Simulation summary

We ran rev-vdW-DF2 on CSeSi<sub>2</sub>Te<sub>5</sub> (P3m1, trigonal) and found that its volume of the conventional unit cell (9 atoms) is 221.1 Å³ and its volume per atom is 24.57 Å³.
When vanadium chloride (VCl<sub>4</sub>) (P2/c, monoclinic) is calculated with r2SCAN+rVV10, the cell volume is 235.2 Å³, the number of formula units Z is 2 and the volume per atom is 23.52 Å³.